Calculated properties

DFT-r2SCAN predicts that hexagonal YbAuSb (ytterbium gold antimonide) (P6<sub>3</sub>mc, hexagonal) has a Fermi-level DOS including spin-orbit effects of 0.25 per eV per atom.
r²SCAN+rVV10 predicts that monoclinic VS<sub>3</sub> (vanadium sulfide) (P2<sub>1</sub>/m, monoclinic) has a stiffness coefficient c<sub>46</sub> of 1.4 GPa.
r²SCAN with spin–orbit coupling gives orthorhombic AgAl<sub>11</sub>O<sub>17</sub> (silver aluminum oxide) (Cmcm, orthorhombic) a spin-splitting energy ΔE (VB) of 0.00 meV, a spin-splitting parameter α of the valence band of 0.00 eV Å, a spin-orbit-induced spin splitting in the conduction band of 0.00 meV and a CB spin-splitting coefficient α of 0.00 eV Å.
r²SCAN with HSE06 band edges predicts that Ga on Al's site in SrGaAlS4 (P4/nbm) has a (0/+) thermodynamic transition level above the valence band edge of 0.10 eV and a donor ionization energy (0/+) of 3.64 eV.
rVV10 predicts that monoclinic Hf2 S4 Se4 Ta1 V1 (C2/m, monoclinic) has a Hill-averaged Poisson ratio of 0.233.
r²SCAN+U gives orthorhombic FeGaO<sub>3</sub> a stiffness coefficient c<sub>11</sub> of 317 GPa, a stiffness coefficient c<sub>12</sub> of 150 GPa, a stiffness coefficient c<sub>13</sub> of 134 GPa, a stiffness coefficient c<sub>22</sub> of 288 GPa, a stiffness coefficient c<sub>23</sub> of 141 GPa and a stiffness coefficient c<sub>33</sub> of 281 GPa.
DFT-r2SCAN predicts that Sc3Rh4In (R-3m) has a resistivity × MFP, worst axis of 44.7 ×10⁻¹⁶ Ω m².
DFT-r2SCAN gives hexagonal C2 In1 Sb1 Sc4 (P-6m2, hexagonal) a B<sub>0</sub> of 98 GPa.
r²SCAN+rVV10 gives monoclinic Rb<sub>2</sub>NaUSe<sub>4</sub> (rubidium sodium uranium selenide) (P2/m, monoclinic) a ⟨V<sub>Bader</sub>⟩(Rb) of 28.8 Å3, a ⟨V<sub>Bader</sub>⟩(Na) of 9.6 Å3, a ⟨V<sub>Bader</sub>⟩(U) of 20.2 Å3 and a ⟨V<sub>Bader</sub>⟩(Se) of 39.5 Å3.
r²SCAN with spin–orbit coupling predicts that free carriers (electrons) in tetragonal ordered Hg<sub>0.5</sub>Zn<sub>0.5</sub>S (P-4m2, tetragonal) has a peak relaxation-time-normalized power factor at 300 K of 1.3 ×10¹⁰ W/(m K² s), a peak relaxation-time-normalized power factor at 600 K of 3.6 ×10¹⁰ W/(m K² s) and a peak relaxation-time-normalized power factor at 900 K of 6.6 ×10¹⁰ W/(m K² s).
optB88-vdW gives rhodium at the copper position (RhCu) in chalcopyrite CuInS<sub>2</sub> (1 in every 8 substituted) (remark: doubtful: it includes the strain energy of another functional's geometry) a substitution energy E<sub>sub</sub> of 1.61 eV.
r²SCAN+rVV10 predicts that CdBr<sub>2</sub> (0001) (P6<sub>3</sub>mc) [4H polytype] grown on CuInO<sub>2</sub> (01-12) (R-3m) has a work per unit area to separate the interface into two free surfaces of 0.34 J/m², a minimum atom–atom distance between film and substrate of 3.10 Å and an interfacial dipole shift of -0.43 eV.